First-principles data

According to DFT (r2SCAN), zinc-blende GaP (F-43m) has a conventional cell volume of 162.0 Å³, a number of atoms in the cell of 8 and a volume per atom of 20.25 Å³.
According to DFT (r2SCAN), Zr4ON3 (Pm-3m) has a conventional cell volume (Z = 1) of 96.24 Å³ and a volume per atom of 12.03 Å³.